Calculated properties

| Formula | Symmetry | Functional | Result |
|---|---|---|---|
| ScIrGa4Al | P4/mmm, #123 | r2SCAN | ħω_p 5.09 eV; root-mean-square Fermi velocity 7.53 ×10⁵ m/s; ρ_0 × λ 15.1 ×10⁻¹⁶ Ω m²; plasma frequency along the direction where it is lowest 4.28 eV; largest principal plasma frequency 5.44 eV; electrical resistivity times electron mean free path (ρ·λ) for transport along the best axis 13.4 ×10⁻¹⁶ Ω m² |
| Eu3ReO6 | P21/c | r2SCAN | magnetic moment on the rhenium atom 1.08 μ_B |